Simulation summary

In [I4/mmm] by MACE-MPA-0 (machine-learned potential) (remark: doubtful) => unit cell volume (2 atoms) 54.42 Å³
Pt15TcSe16 [Fmmm] by r²SCAN => unit cell volume (128 atoms) 2788 Å³
In2BiSb [P-4m2] by r²SCAN+rVV10 => unit-cell volume (4 atoms) 144.8 Å³
SrZnBiH [P3m1, trigonal] by r²SCAN+D4 => unit cell volume 88.96 Å³, number of atoms in the cell 4
ThFe$_3$Co$_2$ [P6/mmm, hexagonal] by r²SCAN => volume of the unit cell 90.18 Å³, number of atoms in the cell 6
RuCuAl$_4$ [P2$_1$/m, monoclinic] by SevenNet-l3i5 (machine-learned potential) => unit cell volume (Z = 2) 192.3 Å³
SiSn [Imm2] by PBE => conventional cell volume (12 atoms) 332.7 Å³
La$_2$ZnTiO$_6$ [R$\bar{3}$, rhombohedral] by MACE-MPA-0 (machine-learned potential) => volume of the unit cell (hexagonal axes, Z = 3) 378.1 Å³
LuNi$_4$Ge [F$\bar{4}$3m, cubic] by PET-OMat-S (machine-learned potential) => volume of the unit cell 322.8 Å³, number of atoms in the cell 24
BaSrScTiO$_6$ [F$\bar{4}$3m, cubic] by MS-B86bl => unit-cell volume (40 atoms) 546.0 Å³
MoH$_2$ [Fm$\bar{3}$m, cubic] by r²SCAN => conventional cell volume 84.88 Å³, number of formula units Z 4, volume per atom 7.073 Å³
Rb2MnTe2 [Ibam] by PBE => volume of the unit cell 814.5 Å³, number of formula units Z 4